Calculated properties

When the v_{Sr} defect in strontium metavanadate (#12) is calculated with r²SCAN with HSE06 band edges (remark: The perfect crystal gains by a distortion that a defect or a carrier set off in another calculation, so it is probably unstable at 0 K, and these numbers are for the undistorted form), the number of unpaired electrons (q = +4) is 0.00, the number of unpaired electrons (q = +3) is 1, the number of unpaired electrons (q = +2) is 0.00 and the number of unpaired electrons (q = -2) is 0.00.
When 1T-TiSe2 (P-3m1) is calculated with HSE06 with spin–orbit coupling, the conductivity-to-relaxation-time ratio (undoped, a direction, 300 K) is 34 ×10¹⁸ per Ω m s, the conductivity-to-relaxation-time ratio (undoped, a direction, 600 K) is 41 ×10¹⁸ per Ω m s, the conductivity-to-relaxation-time ratio (undoped, a direction, 900 K) is 49 ×10¹⁸ per Ω m s, the ratio of c-axis electrical conductivity to relaxation time at room temperature without doping is 2.9 ×10¹⁸ per Ω m s, the ratio of c-axis electrical conductivity to relaxation time at 600 K without doping is 3.3 ×10¹⁸ per Ω m s and the ratio of c-axis electrical conductivity to relaxation time at 900 K without doping is 4.3 ×10¹⁸ per Ω m s.
We ran DFT-r2SCAN on Sc3AsTe (#11) and found that its elastic stiffness C11 is 120 GPa, its elastic stiffness C12 is 61.2 GPa, its elastic stiffness C13 is 50.3 GPa, its elastic stiffness C22 is 129 GPa, its elastic stiffness C23 is 45.7 GPa and its elastic stiffness C33 is 112 GPa.
When Mg2GeS4 (Pnma) is calculated with evGW0 from r²SCAN, the minimum direct band gap (evGW0) is 4.56 eV.
When Fe3GaAs (#187) is calculated with DFT-r2SCAN, the cell volume per atom is 14.0 A^3/atom.
We ran DFT-r2SCAN on Ti2Ni2Ga (#127) and found that its ΔEf is -0.51 eV/atom.
We ran Boltzmann equation in PET-MAD, on a structure that the potential relaxed and DFT didn't on LaZnAlP2O (R3m) (temperature: 300) and found that its κC/(κP + κC) at room temperature (phonon BTE, ML potential) is 0.96 %, its relative contribution of four-phonon processes to the scattering of heat-carrying modes at room temperature, from the Boltzmann transport equation with a machine-learned potential is 6.9 %, its MLIP-BTE mean free path Λ50 at 50% thermal conductivity accumulation at room temperature is 66.8 nm, its lattice thermal conductivity along the a axis at room temperature from the Boltzmann transport equation with a machine learning interatomic potential is 10.02 W/m-K, its b-axis lattice thermal conductivity at room temperature (machine-learned interatomic potential, phonon BTE) is 10.02 W/m-K and its lattice contribution to the c-axis thermal conductivity at room temperature from Boltzmann transport theory with a machine learning potential (MLP) is 6.43 W/m-K.
When the (105) surface of CaCu6As4 (I4/mmm) is calculated with DFT-r2SCAN, the workfunction is 4.65 eV.
When CoC6O2N6H8 (#12) is calculated with r²SCAN+rVV10, the electron effective mass along b is 1.9 m_e, the electron m* at 9° relative to the c axis is 19 m_e and the mn* at 9° to the bc-plane normal is 30 m_e.
When MgTaRhIr (#119) is calculated with DFT-r2SCAN, the volume-specific absorption cross-section σ_abs/V of a small sphere in H₂O (400–700 nm) is 11 μm²/μm³ and the volume-specific absorption cross-section σ_abs/V of a small sphere in H₂O (700–1350 nm) is 4.6 μm²/μm³.
When Hf5ZrC3N3 (P3m1) is calculated with DFT-PBEsol, the density of electronic states g(E) within roughly 0.4 eV on either side of the Fermi level is 0.222 states/eV per atom.
When ordered Hf0.5Zr0.5SeTe (#164) (-0.5% biaxial strain in the (0001) plane) is calculated with r²SCAN+D3(BJ), the cell parameter a is 3.826 angstrom, the length of lattice vector c is 13.11 angstrom, the crystal density is 6.826 g/cc, the mean nearest-neighbour (NN) spacing is 2.781 angstrom, the minimum distance from Hf to its nearest neighbors is 2.685 angstrom and the maximum distance from Hf to its first-shell neighbors is 2.685 angstrom.
We ran DFT-r2SCAN on La2Pt2Sn (#127) and found that its interband imaginary permittivity ε″ at 3 eV is 14 and its interband imaginary permittivity ε″ at 5 eV is 7.7.
We ran PET-OMat-S (machine-learned potential) on the neutral V_{Ga} defect in ordered Ga0.25Al0.75Sb (#6) (32-atom cell, from the pure elements) and found that its E_f is 2.37 eV.
We ran DFT-r2SCAN on CaAuZn (Pnma) and found that its Ca 3d partial density of states at the Fermi level per eV per Ca atom is 0.53, its Au 5d partial density of states at the Fermi level per eV per Au atom is 0.053 and its Zn 3d partial density of states at the Fermi level per eV per Zn atom is 0.005.
We ran MACE-MPA-0 (machine-learned potential) on Cu10AlSn (P-62m) and found that its ΔEf is -0.05 eV/atom.